DFT results

Within r2SCAN+U, monoclinic V6(P3O10)(P2O7)2 (P21/m, No. 11) is found to have a nearest neighbours (P–O) of 1.49 Å and a nearest neighbours (V–O) of 2.02 Å. orthorhombic Sr2CuGe2Si (Fmmm, No. 69) was studied in DFT-r2SCAN, where its nearest neighbours (Cu–Si) equals 2.31 Å, its nearest neighbours (Cu–Ge) equals 2.39 Å, its nearest neighbours (Sr–Ge) equals 3.32 Å and its nearest neighbours (Sr–Si) equals 3.34 Å. orthorhombic Y2ScRu3 (Cmmm, No. 65) was studied in DFT-r2SCAN, where its nearest neighbours (Sc–Ru) equals 2.77 Å and its nearest neighbours (Y–Ru) equals 2.85 Å. Within DFT-r2SCAN, Bi2Ga4O9 (Pbam) is found to have a nearest neighbours (Ga–O) of 1.80 Å and a nearest neighbours (Bi–O) of 2.14 Å.